DFT results

IrNiSi₂ (Pmn2₁)
functional: PET-OMat-S (machine-learned potential)
cell volume V: 108.3 Å³
number of atoms in the cell: 8
volume per atom: 13.54 Å³

NaCl-type SrS
functional: LAK
unit cell volume (8 atoms): 224.7 Å³

KW₂O₆ (P4/mmm)
functional: r²SCAN
unit cell volume (Z = 1): 115.0 Å³
volume per atom: 12.78 Å³

Heusler NbNi₂Ga (Fm3̄m)
functional: SevenNet-l3i5 (machine-learned potential)
cell volume (Z = 4): 215.5 Å³

Sr3MgC8 (Cm)
functional: PBEsol
cell volume (24 atoms): 412.5 Å³

InAg₃O₂ (R3̄m)
functional: PBE
cell volume (hexagonal axes, Z = 3): 361.0 Å³
volume per atom: 20.06 Å³

FeCoPd (I4mm)
functional: PET-OMat-S (machine-learned potential)
remark: doubtful: it relaxed to a cell whose proportions differ from the given one's by over 8%
unit cell volume (Z = 2): 77.94 Å³

anti-ThCr2Si2-type Gd₂BiO₂
functional: PET-OMat-S (machine-learned potential)
unit cell volume (Z = 2): 213.5 Å³

LiMg₃Hg (Cmcm)
functional: r²SCAN
unit cell volume: 394.8 Å³
number of formula units Z: 4

NaMgHf₃Zr (P3̄m1)
functional: r²SCAN
volume of the conventional unit cell (12 atoms): 287.6 Å³
volume per atom: 23.97 Å³

SnCu₂Zn₃O₆ (P31m)
functional: MACE-MPA-0 (machine-learned potential)
conventional cell volume: 156.6 Å³
number of formula units Z: 1
volume per atom: 13.05 Å³

Ni₂Ge (P6₃/mmc)
functional: MACE-MPA-0 (machine-learned potential)
volume of the conventional unit cell (Z = 2): 71.23 Å³
volume per atom: 11.87 Å³

Au₄SnGeSb₂ (P2/m)
functional: PET-MAD-S 1.6 (machine-learned potential)
remark: doubtful: it relaxed to a cell whose proportions differ from the given one's by over 8%
volume of the unit cell (8 atoms): 176.8 Å³

ScAgSe₂ (P3m1)
functional: HSE06
volume of the unit cell: 95.92 Å³
number of atoms in the cell: 4
volume per atom: 23.98 Å³

TaSbO₅ (I4mm)
functional: PBE
unit cell volume: 269.3 Å³
number of atoms in the cell: 14

Ta₅Ge₃ (I4/mcm)
functional: vdW-DF2
volume of the conventional unit cell: 570.6 Å³
number of formula units Z: 4
volume per atom: 17.83 Å³

MgZnO₂ (C2/m)
functional: LDA
unit cell volume (32 atoms): 383.6 Å³

K₂EuGeSe₅ (P2₁/c)
functional: revPBE
remark: it relaxed far from the starting structure
volume of the conventional unit cell (36 atoms): 1150 Å³
volume per atom: 31.95 Å³

SiSn (Imm2)
functional: PET-OMat-S (machine-learned potential)
cell volume V: 235.1 Å³
number of formula units Z: 4

VZrS₃Te (P3m1)
functional: rVV10
unit cell volume: 137.2 Å³
number of formula units Z: 1
volume per atom: 22.87 Å³

PtPd₆Au (Fm3̄m)
functional: PBEsol
unit-cell volume: 475.9 Å³
number of atoms in the cell: 32
volume per atom: 14.87 Å³

LiTiNb₂In₂ (P4/mmm)
functional: r²SCAN
cell volume V: 112.2 Å³
number of formula units Z: 1

TmZrPd₄Sn₂ (P4/mmm)
functional: PBE
volume of the unit cell (Z = 1): 149.9 Å³

Zn3N2 (R-3c)
functional: r²SCAN
unit-cell volume (hexagonal axes): 337.5 Å³
number of formula units Z: 6

Ta₂Ge (I4/mmm)
functional: MS-B86bl
unit cell volume: 101.0 Å³
number of atoms in the cell: 6

Rh₃Be₅ (I4/mmm)
functional: PBE
conventional cell volume (Z = 2): 163.5 Å³

BaGdS₂ (C2/m)
functional: PET-OMat-S (machine-learned potential)
unit-cell volume: 215.4 Å³
number of formula units Z: 2

Ga₂AlNP₂ (P3m1)
functional: PET-OMAD-S+D3(BJ) (machine-learned potential)
unit cell volume: 99.57 Å³
number of formula units Z: 1

SnSi3 (Fmm2)
functional: PET-OMat-S (machine-learned potential)
unit-cell volume: 402.0 Å³
number of formula units Z: 4

HfNiSi (F-43m)
functional: r²SCAN
cell volume (12 atoms): 190.1 Å³

Hf₄S₂Se₅Te (P3m1)
functional: r²SCAN+D3(BJ)
volume of the unit cell (12 atoms): 300.4 Å³

Mn₅OF₁₁ (P1)
functional: r²SCAN+U
cell volume V (17 atoms): 227.6 Å³